Calculated properties

At the r2SCAN level, L12 TaRh3 shows a highest phonon energy of 33 meV.

According to PBEsol with spin–orbit coupling, purple plague (AuAl2) (Fm-3m) has a highest phonon energy of 40 meV.

According to PBEsol with spin–orbit coupling, ZrTiSbP (P63mc) has a highest phonon energy of 50 meV.